Simulation summary

Calculations on ordered RuI1.5Br1.5 (Pm, no. 6) with r2SCAN+rVV10 yield a resistivity times mean free path along worst axis of 547 ×10⁻¹⁶ Ω m². With r2SCAN meta-GGA, we obtain for Ta4Rh5Ga (Pmmm, no. 47) a resistivity times mean free path along worst axis of 27.6 ×10⁻¹⁶ Ω m². With r2SCAN meta-GGA, we obtain for LiIrPt2 (Cmmm) a resistivity times mean free path along worst axis of 8.99 ×10⁻¹⁶ Ω m². Calculations on Nb2WO7F (Cmmm, no. 65) with r2SCAN+U yield a resistivity times mean free path along worst axis of 245 ×10⁻¹⁶ Ω m².